Computed values

[r2SCAN] UCuBa2O6 in I4/mmm: volume of the unit cell = 297.2 Å³, number of formula units Z = 2, volume per atom = 14.86 Å³
[MACE-MPA-0 (machine-learned potential)] AlCoMnTa in F-43m: volume of the unit cell = 209.6 Å³, number of atoms in the cell = 16
[r2SCAN+rVV10] Pt2BaGe2 in P4/nmm: volume of the unit cell = 206.1 Å³, number of atoms in the cell = 10
[r2SCAN+rVV10] ZrTa4Te10 in R3m: volume of the unit cell (hexagonal axes, 45 atoms) = 1261 Å³
[PET-MAD-S 1.6 (machine-learned potential)] zinc blende CdS in F-43m: volume of the unit cell = 203.0 Å³, number of formula units Z = 4
[PET-OMAD-S (machine-learned potential)] Ti6Nb2PdPt3 in I4mm: volume of the unit cell = 377.6 Å³, number of formula units Z = 2
[SOGGA] InSnSb in R3m: volume of the unit cell (hexagonal axes) = 504.2 Å³, number of atoms in the cell = 18
[HISS] NiBa2 in R-3m: volume of the unit cell (hexagonal axes, Z = 3) = 397.3 Å³
[rev-vdW-DF2] SrCsBr3 in Cm (remark: doubtful): volume of the unit cell (Z = 2) = 422.2 Å³
[r2SCAN] BiCa2SrN3 in C2/m: volume of the unit cell (Z = 4) = 592.5 Å³
[PBE+U] GaEu3Na3As4 in P63mc: volume of the unit cell = 605.0 Å³, number of formula units Z = 2, volume per atom = 27.50 Å³
[r2SCAN+SOC] B20 AlPt in P213: volume of the unit cell (8 atoms) = 115.8 Å³
[r2SCAN] MgCu2-type W2Zr: volume of the unit cell = 444.5 Å³, number of atoms in the cell = 24, volume per atom = 18.52 Å³
[r2SCAN] SrCuGaP2 in P21/c: volume of the unit cell (Z = 8) = 769.6 Å³
[PW91] GeHf5N8 in F-43m: volume of the unit cell (56 atoms) = 719.2 Å³
[r2SCAN] Pt4CoCuAl6 in I4/mmm: volume of the unit cell (Z = 2) = 327.6 Å³
[PBEsol] Ni2PdPtSi2 in P3m1: volume of the unit cell = 78.22 Å³, number of formula units Z = 1, volume per atom = 13.04 Å³
[MACE-MPA-0 (machine-learned potential)] SrNa2GeS4 in I-42m: volume of the unit cell = 390.7 Å³, number of atoms in the cell = 16
[PBEsol] Al4Ga2CdLa in P4/mmm: volume of the unit cell (Z = 1) = 161.6 Å³
[r2SCAN] Hf2TiGe6 in C222: volume of the unit cell (18 atoms) = 306.4 Å³
[rVV10] MoOF4 in C2/c: volume of the unit cell (96 atoms) = 1399 Å³, volume per atom = 14.57 Å³
[HSE06] NaCaCdSb in F-43m: volume of the unit cell (Z = 4) = 441.9 Å³
[r2SCAN+rVV10] FeAgCl5 in P21/m: volume of the unit cell = 385.1 Å³, number of formula units Z = 2, volume per atom = 27.51 Å³
[PBEsol] AlIrO4 in I41md: volume of the unit cell = 234.0 Å³, number of atoms in the cell = 24